{"formula": "orthorhombic Bi2Ir2NbSc", "sg": "Pmn21", "xc": "r²SCAN shifted to the HSE06 gap+SOC", "theoretical onset energy in excess of the band gap Eg [eV]": 0.16, "absorption threshold for vertical transitions at α = 10 μm⁻¹ [eV]": 1.78, "direct-transition absorption coefficient α(589 nm) [per μm]": 28, "theoretical maximum power conversion efficiency of a 0.5 μm thick solar cell from direct absorption [%]": 23.3}
{"formula": "monoclinic Y3LuO6", "sg": "C2", "case": "Lu self-interstitial, Δμ at the growth limit of lowest defect ΔHf", "xc": "r²SCAN with HSE06 band edges", "remark": "further charges may be stable", "formation energy for EF in the middle of the band gap [eV]": 0.06}
{"formula": "hexagonal AgNi2Co3", "sg": "P-6m2", "case": "(11-20) slab, 3.8 Å thick film", "xc": "DFT-r2SCAN", "N(E) within ~0.2 eV of EF [states/eV per atom]": 0.812, "spin polarization near the Fermi level [%]": -62.23, "largest local spin magnetic moment μ_spin [μ_B]": 2.143}
{"formula": "Gd2B4O9", "sg": "P-1", "xc": "DFT-r2SCAN", "percentage change in lattice constant a for a volume change of 1%": 0.34, "relative change in lattice constant b (%) for a volume expansion of 1%": 0.39, "per cent change in c-axis length for a unit-cell volume change of 1 per cent": 0.19}
{"formula": "triclinic C8H5N4NaO4", "sg": "P-1", "case": "hole-type charge carriers", "xc": "HSE06+SOC", "remark": "The holes are so heavy that they may hop rather than move in bands, which the calculation assumes", "S (600 K, doping 1e+18 cm⁻³) [μV/K]": 798, "S (600 K, doping 1e+19 cm⁻³) [μV/K]": 600, "S (600 K, doping 1e+20 cm⁻³) [μV/K]": 401, "S (600 K, doping 1e+21 cm⁻³) [μV/K]": 195}
{"formula": "orthorhombic In3AgCa2", "sg": "Pmm2", "xc": "DFT-r2SCAN", "unscreened Drude plasma frequency ħω_p [eV]": 5.01, "smallest principal value of unscreened ħω_p [eV]": 3.26, "lowest plasmon energy [eV]": 11.09, "−Re(ε)/Im(ε) at a wavelength of 633 nm": 0.48, "solar absorptance of an opaque sample [%]": 36, "luminous transmittance of a 10 nm thick film [%]": 28}
{"formula": "double perovskite MoZnBa2O6", "xc": "DFT-HSE06", "Heyd–Scuseria–Ernzerhof (HSE06) bulk modulus B [GPa]": 138, "shear modulus calculated with the HSE06 hybrid functional [GPa]": 62, "Young's modulus E from the HSE06 hybrid functional [GPa]": 162}
{"formula": "tetragonal InPd5Mg4", "sg": "P4/mmm", "xc": "DFT-r2SCAN", "elastic stiffness constant C11 [GPa]": 111, "elastic stiffness constant C12 [GPa]": 109, "elastic stiffness constant C13 [GPa]": 101, "elastic stiffness constant C33 [GPa]": 134, "elastic stiffness constant C44 [GPa]": 62.4, "elastic stiffness constant C66 [GPa]": 64.0}
{"formula": "alpha-quartz silica", "case": "substitutional S on the O site paired with the O self-interstitial", "xc": "DFT-HSE06", "remark": "S_O–O_i(+2) has rearranged away from the named sites; the host may rearrange around S_O–O_i(+2); shallow levels aren't counted", "highest stable charge state [e]": 2}
{"formula": "monoclinic ReBa2LiN4", "sg": "P21/m", "xc": "DFT-r2SCAN", "u_rms(Li) along a at 298 K [angstrom]": 0.122, "Li rms displacement from equilibrium along b, ⟨u_b²⟩^(1/2), at 298 K [angstrom]": 0.094, "Li c-axis RMS displacement at 298 K [angstrom]": 0.147, "u_rms(Ba) along a at 298 K [angstrom]": 0.090, "Ba rms displacement from equilibrium along b, ⟨u_b²⟩^(1/2), at 298 K [angstrom]": 0.098, "Ba c-axis RMS displacement at 298 K [angstrom]": 0.088}
{"formula": "hexagonal CuLa3GeS7", "sg": "P63", "case": "calculated at 600 K", "xc": "DFT-r2SCAN", "median heat-carrier MFP [nm]": 26, "v_median of heat-carrying phonons [km/s]": 2.4, "median τ of heat-carrying phonons [ps]": 8.4}
{"formula": "rhombohedral Zn2TeS", "sg": "R3m", "case": "temperature: 300, grain: 20, mass of: Zn, mass: 24.3", "xc": "Boltzmann equation in r²SCAN+rVV10, with Zn's mass set to 24.3", "κl,avg (T = 300 K, grain size 20 nm, BTE/r2SCAN, mass of one species altered) [W/(m K)]": 3.63}
{"formula": "ScPtIn2", "sg": "Cmcm", "xc": "OFR2", "remark": "doubtful: it includes the strain energy of another functional's geometry", "ΔHf [eV atom⁻¹]": -0.7}
{"formula": "hexagonal Ta6Sr3Si4O26", "sg": "P-62m", "case": "substitutional Ti on the Ta site", "xc": "r²SCAN with HSE06 band edges", "full width at half maximum of the emission band at 300 K for electron capture at charge 0 [eV]": 0.78}
{"formula": "triclinic Ga3InO6", "sg": "P-1", "xc": "DFT-r2SCAN", "elastic stiffness constant C44 [GPa]": 53.6, "elastic stiffness constant C55 [GPa]": 58.4, "elastic stiffness constant C66 [GPa]": 81.4, "elastic stiffness constant C14 [GPa]": -8.7, "elastic stiffness constant C15 [GPa]": -0.1, "elastic stiffness constant C16 [GPa]": 1.7}
{"formula": "Zr4SnC2S", "sg": "P-6m2", "xc": "DFT-r2SCAN", "CIELAB lightness L*": 74, "a* value": 2, "b* (CIELAB color)": 3, "chroma C*": 3}
{"formula": "Ca2CoHfO6", "sg": "P21/c", "xc": "r²SCAN+U", "Co quadrupolar coupling magnitude [MHz]": 143, "maximum cobalt nuclear quadrupole resonance (NQR) frequency [MHz]": 30.4, "zz component of the Hf electric-field-gradient tensor in its principal axis system [×10²¹ V/m²]": -3.20, "EFG asymmetry parameter η at the Hf site": 0.49, "Hf quadrupolar coupling magnitude [MHz]": 261, "maximum hafnium nuclear quadrupole resonance (NQR) frequency [MHz]": 54.5}
{"formula": "orthorhombic Sn4Mn", "sg": "Fmmm", "xc": "HSE12s", "N(E) within ~0.4 eV of EF [states/eV per atom]": 0.435, "largest local spin magnetic moment μ_spin [μ_B]": 4.505}
{"formula": "cubic cobalt distannide", "sg": "Fm-3m", "case": "-0.5% biaxial strain parallel to (001)", "xc": "MACE-MPA-0 (machine-learned potential)", "remark": "without LO-TO splitting", "ω_max(Γ) [cm^-1]": 191}
{"formula": "monoclinic CrAlIn2S6", "sg": "C2/c", "xc": "DFT-r2SCAN", "maximum integrated spin magnetization within an atomic sphere [μ_B]": 2.76}
{"formula": "hexagonal HgP2", "sg": "P63/mmc", "xc": "DFT-HSE06", "theoretical smallest valence-to-conduction band separation at the same k-point [eV]": 0.51, "theoretical lowest direct energy gap with spin–orbit effects [eV]": 0.49}
{"formula": "TiAl2", "sg": "Pmmn", "xc": "DFT-PBEsol", "N(E) within ~0.2 eV of EF [states/eV per atom]": 0.704, "orientationally averaged unscreened plasma frequency [eV]": 5.309, "⟨ρλ⟩ (orientational average) [10⁻¹⁶ Ω m²]": 9.732}
{"formula": "Rb2MnI5", "sg": "I4mm", "xc": "DFT-HSE06", "max. abs. magnetic moment per Mn atom (within atomic spheres) [μ_B]": 4.27}
{"formula": "monoclinic CaGe2NbO7", "sg": "C2", "xc": "DFT-r2SCAN", "phonon cutoff frequency [cm^-1]": 901, "frequency of the uppermost LO branch as q → 0 [cm^-1]": 901, "⟨ωph⟩ [cm^-1]": 382, "Debye temp. (from avg. phonon frequency) [K]": 732, "maximum phonon gap [cm^-1]": 98, "zero-point energy [meV per atom]": 71.0}